According to DFT-r2SCAN, BeGa$_2$O$_4$ (210) in Pnma has a surface ionization potential of 6.45 eV. According to r²SCAN+rVV10, rhombohedral potassium gold chloride KAuCl₂ in R3̄m has an energy above hull (E$_{hull}$) of 122 meV atom⁻¹, a cohesive energy (E$_{coh}$) of 3.06 eV/atom, a ρ of 3.57 g/cm^3 and a SOC-corrected formation energy of -1.205 eV/atom. At the r²SCAN with HSE06 band edges level, O vacancy in CsTa3O6(SeO3)2 in P-3m1 (site 6i at 0.49 0.51 0.82) (remark: further charges may be stable) shows a zero-phonon energy for hole capture at a centre of charge 0 of 2.49 eV, an E$_{rel}$ (h⁺ capture at q = 0) of 1.21 eV, an average phonon energy for hole capture in charge state 0 of 65 meV, a lower bound to the Huang-Rhys S factor for hole capture at a centre in charge state 0 of 18.6, a classical hole capture barrier from the configuration coordinate diagram (initial charge 0) of 0.34 eV and an emission peak energy for radiative hole capture in charge state 0 of 1.28 eV. According to DFT-r2SCAN, MgNb$_2$Rh$_3$ (110) in P4/mmm (8.2 Å thick layer) has an electronic DOS in a window of about ±0.2 eV centered on the Fermi energy of 0.785 states/eV per atom. According to WC, rocksalt hafnium nitride in Fm$\bar{3}$m (+2.4% strain along the [111] axis, no transverse cell relaxation) has an electronic DOS in a window of about ±0.2 eV centered on the Fermi energy of 0.311 states/eV per atom, an average band velocity magnitude at E$_F$ of 10.48 10⁵ m/s, an energy difference ΔE with respect to the unstrained lattice of 8.815 meV atom⁻¹ and a uniaxial normal stress (compression negative) of 10.15 GPa. According to DFT-r2SCAN, YScO$_2$Te in P2$_1$/m has a 46 component of the elastic stiffness tensor in Voigt notation of -13.0 GPa. According to DFT-r2SCAN, V$_6$CrPt in Amm2 has a bulk modulus of 179 GPa. At the r²SCAN+rVV10 level, K$_2$Cr$_2$GeSe$_6$ in C2/m shows a site-averaged Cr spin moment (incl. induced contributions) of 3 μ_B. At the DFT-r2SCAN level, Mg$_3$Rh$_2$IrIn$_3$ in P$\bar{6}$2m shows a volume of 17.4 Å^3/atom. At the DFT-r2SCAN level, MoCrNiIr in Pmmm shows a DOS at the Fermi level of 0.50 per eV per atom. At the DFT-r2SCAN level, In$_7$NP$_6$ in R3m shows a lowest optical phonon frequency at Γ (imaginary shown as negative) of 30.52 cm-1. At the r²SCANh level, Tl$_4$Sr$_8$PdNb$_{10}$WO$_{40}$ in Pm shows a calculated VBM–CBM gap of 1.63 eV.